DFT results

r²SCAN+U+rVV10 run on Ca2MnF6 [I4/mmm] finished: unit-cell volume (Z = 2) = 227.2 Å³
MACE-MPA-0 (machine-learned potential) run on Fe5MnPd4 [Cmmm] finished: unit cell volume = 274.4 Å³, number of atoms in the cell = 20
r²SCAN+rVV10 run on NaGaS2 [I222] finished: unit cell volume (Z = 4) = 422.6 Å³, volume per atom = 26.41 Å³
r2SCAN meta-GGA run on Ba5O4(O2) [Cm] finished: conventional cell volume (Z = 2) = 445.3 Å³
MACE-MPA-0 (machine-learned potential) run on Mg3Y3Ir2Au [P-62m] finished: unit cell volume = 192.1 Å³, number of atoms in the cell = 9, volume per atom = 21.34 Å³
SCAN+rVV10 run on Ba2SrZn3O6 [C2] finished: unit cell volume = 385.2 Å³, number of formula units Z = 2
r2SCAN meta-GGA run on Sc3GaO [Pm-3m] finished: unit-cell volume (5 atoms) = 81.55 Å³, volume per atom = 16.31 Å³
r2SCAN meta-GGA run on NaNdO2 [I4_1/amd] finished: cell volume V = 246.4 Å³, number of atoms in the cell = 16
SevenNet-l3i5 (machine-learned potential) run on In4AlGaAs6 [Cm] finished: cell volume (24 atoms) = 662.4 Å³
GFN1-xTB (tight binding) run on SnGe6C [P3m1] finished: cell volume (8 atoms) = 178.4 Å³, volume per atom = 22.29 Å³
PET-OMat-S (machine-learned potential) run on ordered Al0.25In0.75P [P-43m] finished: volume of the unit cell (8 atoms) = 198.8 Å³
r2SCAN meta-GGA run on Zn6Se2Te3S [P1] finished: cell volume V = 299.4 Å³, number of atoms in the cell = 12
r²SCAN, at 300 K with vibrations run on KF [Fm-3m] finished: cell volume = 155.2 Å³, number of atoms in the cell = 8
AM05 run on Mo3Ni [Cmmm] finished: unit cell volume = 112.9 Å³, number of atoms in the cell = 8, volume per atom = 14.11 Å³
DFT (PBEsol) run on HgZn5Te6 [Cm] finished: unit cell volume (24 atoms) = 689.7 Å³, volume per atom = 28.74 Å³
MACE-MPA-0 (machine-learned potential) run on K2PbSnGeSe4 [Cm] finished: volume of the conventional unit cell = 560.5 Å³, number of formula units Z = 2
DFT-LDA run on SiSn [P63mc] finished: cell volume = 104.8 Å³, number of formula units Z = 2
DFT (PBE) run on Ir2CdB2 [Fddd] finished: cell volume V (Z = 8) = 566.4 Å³
r2SCAN meta-GGA run on Ca2CdTeO6 [Fm-3m] finished: cell volume V = 539.1 Å³, number of atoms in the cell = 40, volume per atom = 13.48 Å³
DFT (PBEsol) run on Ba2LaPO6 [Fm-3m] finished: unit cell volume = 549.5 Å³, number of atoms in the cell = 40
HSE06 hybrid DFT run on Ag3Al2Si3BO12 [Cc] finished: cell volume V = 1420 Å³, number of atoms in the cell = 84
r²SCAN+rVV10 run on Re17OsGeAs41 [Cm] finished: cell volume V = 2020 Å³, number of formula units Z = 2
r2SCAN meta-GGA run on Al2ZnSnN4 [Pm] finished: cell volume (Z = 1) = 95.41 Å³
AM05 run on ReMo2Mn [F-43m] (remark: not the ground state) finished: volume of the conventional unit cell = 226.5 Å³, number of formula units Z = 4